Q: What does DFT-PBEsol give for Cu₃AsS₄ in I4̄2m, no. 121?
A: The density of states within about 0.4 eV of the Fermi level is 0.280 states/eV per atom.

Q: What does DFT-HSE06 give for WNiB₂ in Pm, no. 6?
A: The density of states within about 0.4 eV of the Fermi level is 0.282 states/eV per atom, the highest zone-centre vibration of the computed cell is 755.0 cm⁻¹ and the energy of mixing from WB and NiB in the Cmcm structure is 65.41 meV/atom.

Q: What does GFN1-xTB (tight binding) give for a neutral Si vacancy (site 1 of 4) in CSi7 in P-4m2 (32-atom cell)?
A: The density of states within about 0.4 eV of the Fermi level is 0.290 states/eV per atom.

Q: What does DFT-r2SCAN give for In₂Co in Fddd, no. 70 (at 2.5 GPa)?
A: The density of states within about 0.4 eV of the Fermi level is 0.849 states/eV per atom.

Q: What does vdW-DF2 give for ordered Mg₀.₇₅Zn₀.₂₅Ge₂ in R3̄m, no. 166?
A: The density of states within about 0.4 eV of the Fermi level is 0.281 states/eV per atom.

Task: estimate the DFT-r2SCAN result for ZnMgSrSi₂ in P4/nmm, no. 129.
Answer: density of states within about 0.4 eV of the Fermi level 0.189 states/eV per atom and energy relative to the I-4m2 order -11.01 meV/atom

Task: estimate the DFT-HSE06 result for Ga₁₃P₂ in R3̄m, no. 166.
Answer: density of states within about 0.4 eV of the Fermi level 0.319 states/eV per atom

Q: What does DFT-HSE06 give for YSi2 in Fddd?
A: The density of states within about 0.4 eV of the Fermi level is 0.360 states/eV per atom.

Q: What does HISS give for Mn₄V₂GeSi in P4/mmm, no. 123 (P4/mmm order with 33% unlike pairs)?
A: The density of states within about 0.4 eV of the Fermi level is 0.525 states/eV per atom.

Q: What does DFT-HSE06 give for Hf3Zr3CN3 in Cm?
A: The density of states within about 0.4 eV of the Fermi level is 0.370 states/eV per atom.

Task: estimate the DFT-HSE06 result for neutral antisite molybdenum on the hafnium sublattice (site 3 of 3) in MoHf₃C₂Si₂ in P3m1, no. 156 (32-atom cell).
Answer: density of states within about 0.4 eV of the Fermi level 0.278 states/eV per atom

Q: What does DFT-PBEsol give for a tantalum-for-hafnium substitution (6-fold site) in SnVHf₁₀Sb₄ in C2, no. 5 (1 in 20)?
A: The density of states within about 0.4 eV of the Fermi level is 0.796 states/eV per atom.

Task: estimate the sX-LDA result for Sn₂Ta in I4/mcm, no. 140.
Answer: density of states within about 0.4 eV of the Fermi level 0.496 states/eV per atom

Task: estimate the DFT (LDA) result for ScMgB₄ in Pmma, no. 51 (2 + 2 superlattice).
Answer: density of states within about 0.4 eV of the Fermi level 0.187 states/eV per atom

Q: What does GFN1-xTB (tight binding) give for neutral antisite molybdenum on the selenium sublattice (site 2 of 5) in Mo₃TaS₃Se₅ in P3m1, no. 156 (36-atom cell) (remark: doubtful: it relaxed to a cell whose proportions differ from the given one's by over 8%)?
A: The density of states within about 0.4 eV of the Fermi level is 0.369 states/eV per atom.

Q: What does DFT-r2SCAN give for a neutral boron interstitial defect in PtRhMo₂ in P4/mmm, no. 123 (32-atom cell)?
A: The density of states within about 0.4 eV of the Fermi level is 0.690 states/eV per atom.